First-principles data

Formula	Space group	Case	Method	Result
ScPS4	P-1	at 600 K	r2SCAN+rVV10	κ$_L$,a 2.7 W/mK; κ$_{lat}$ (b axis) 1.8 W/mK; lattice thermal conductivity along the c axis 0.64 W/mK
Y$_5$Ni$_2$Bi	I4/mcm	-	r2SCAN	mean linear thermal expansivity at 100 K 13.4 ppm/°C; mean linear thermal expansivity at 200 K 15.4 ppm/°C; mean linear thermal expansivity at 400 K 16.2 ppm/°C; mean linear thermal expansivity at 500 K 16.5 ppm/°C; mean linear thermal expansivity at 700 K 16.8 ppm/°C
P21/m HfTe3(001) on P63/mmc Nb2AlC(0001)	-	-	r2SCAN+rVV10	work of interfacial separation 2.29 J m⁻²; shortest film–substrate distance 2.73 Å; contact potential difference Φ(HfTe$_3$) − Φ(Nb$_2$AlC) -0.00469 eV
rubidium lithium bismuth chloride (RbLi2BiCl6)	R-3, No. 148	-	r2SCAN	V/N 30.0 Å³/atom
La$_2$Zn$_{15}$Ga$_2$	R$\bar{3}$m	-	r2SCAN	hyperbolic spectral bandwidth Δ(ħω) 0.00 eV; average interband ε₂ between 800 and 2500 nm 51
C$_{16}$H$_{13}$N$_3$O$_5$S	P$\bar{1}$	-	r2SCAN+rVV10	occupation n_2p per N atom 3.0; barycentre of the filled part of the N 2p band referenced to the valence band edge E$_v$ -5.59 eV; occupation n_3p per S atom 1.5; barycentre of the filled part of the S 3p band referenced to the valence band edge E$_v$ -6.15 eV
CsReCl4	Ama2	-	r2SCAN+rVV10	E$_f$ -1.44 eV/atom
Li$_3$Pu$_2$Cl$_8$	P$\bar{1}$	-	r2SCAN	electron DOS effective mass 17 m₀; conduction band effective density of states N$_c$ at room temperature 1.8e+21 per cm³; ΔE to next CB (same spin) 0.29 eV; opposite-spin CB edge relative to the overall CB minimum 1.91 eV; hole density-of-states effective mass 17 m₀; effective density of states in the valence band at room temperature 1.8e+21 per cm³